DFT results

compound & space group & theory & result \\
\hline
Zr$_{2}$RhGa$_{2}$ & C2/m, #12 & DFT (r2SCAN) & maximum ρλ over the transport axes 34.6 ×10⁻¹⁶ Ω m² \\
YAu$_{4}$Si$_{2}$ & Cmmm, #65 & DFT (r2SCAN) & maximum ρλ over the transport axes 15.9 ×10⁻¹⁶ Ω m² \\
CrNi$_{5}$Ir$_{6}$ & C2/m, #12 & DFT (r2SCAN) & maximum ρλ over the transport axes 9.66 ×10⁻¹⁶ Ω m²; spin polarisation of the current -21 % \\
CoRhAl$_{2}$ & P4/mmm, #123 & DFT (r2SCAN) & maximum ρλ over the transport axes 29.3 ×10⁻¹⁶ Ω m² \\
Ba$_{3}$ScHf$_{2}$O$_{9}$ & P$\bar{3}$m1, #164 & DFT (r2SCAN) & maximum ρλ over the transport axes 57.9 ×10⁻¹⁶ Ω m²; spin polarisation of the current -100 % \\
NbPt9Cu2 & P4/mmm & DFT (r2SCAN) & maximum ρλ over the transport axes 12.1 ×10⁻¹⁶ Ω m² \\
YCoSn$_{3}$ & I4mm, #107 & DFT (r2SCAN) & maximum ρλ over the transport axes 29.6 ×10⁻¹⁶ Ω m² \\
Cu$_{14}$AuGa & Amm2, #38 & DFT (r2SCAN) & maximum ρλ over the transport axes 10.1 ×10⁻¹⁶ Ω m² \\